formula & space group & case & functional & remark & result \\
\hline
crystalline NbTiC2 in contact with a-ZrO2 & - & - & r²SCAN with HSE06 band edges & a learned potential made the glass; doubtful & p-type Schottky barrier height 3.858 eV \\
VFeO3 & R-3c, No. 167 & random solid solution & r²SCAN+U & - & mean magnitude of ms(V) inside atomic spheres 1.42 μ_B; mean magnitude of ms(Fe) inside atomic spheres 3.87 μ_B; mean magnitude of ms(O) inside atomic spheres 0.08 μ_B \\